AgMg2GaS4 (I-42m, No. 121) by r2SCAN → bulk modulus 63 GPa
FeRuPtGa (F-43m, No. 216) by r2SCAN → bulk modulus 220 GPa
CdHg2In3Sb3S3 (Cm, No. 8) by PET-OMAD-S+D3(BJ) (machine-learned potential) → bulk modulus 49 GPa
LaIr2Ga2 (P4/nmm, No. 129) by r2SCAN → bulk modulus 144 GPa
ScPd4Ga2Al (R-3m, No. 166) by r2SCAN → bulk modulus 146 GPa
Fe3Co4Ga (Im-3m, No. 229) by r2SCAN → bulk modulus 204 GPa
Ag2In2Te3Se (C2, No. 5) by r2SCAN+rVV10 → bulk modulus 46 GPa
Cu3VS3Te (R3m) by PBEsol → bulk modulus 48 GPa
V36Rh17C18Sb (P-6m2, No. 187) by r2SCAN → bulk modulus 254 GPa
La3Pd2In3 (P-62m) by r2SCAN → bulk modulus 67 GPa
CuAuSn (R-3m, No. 166) by PBEsol → bulk modulus 102 GPa
CaYO2(O2) (Cm, No. 8) by r2SCAN → bulk modulus 86 GPa
Sc4NiSi8 (Pmm2, No. 25) by r2SCAN → bulk modulus 99 GPa
ScTaO4 (P21/c) by r2SCAN → bulk modulus 213 GPa
Ba2Pb2NiFe2O8 (I4/mmm, No. 139) by r2SCAN+U+rVV10 → bulk modulus 59 GPa
Y6ZrO12 (R-3, No. 148) by r2SCAN → bulk modulus 159 GPa
Sc2SSe2 (Immm, No. 71) by PBEsol → bulk modulus 54 GPa
C10H20Cl2CuN4O10 (P-1, No. 2) by r2SCAN+rVV10 → bulk modulus 20 GPa
ScZr2 (R-3m) by r2SCAN → bulk modulus 78 GPa
pyrite-type Ir3Te8 (R-3, No. 148) by r2SCAN → bulk modulus 75 GPa
CoPb2 (I4/mcm, No. 140) by LDA → bulk modulus 97 GPa
Y2Ru2CP2 (C2/m, No. 12) by r2SCAN → bulk modulus 137 GPa
NiTh2Te6 (Pm, No. 6) by r2SCAN → bulk modulus 51 GPa
Cs3TlCl4 (I4/mmm, No. 139) by PBEsol → bulk modulus 16 GPa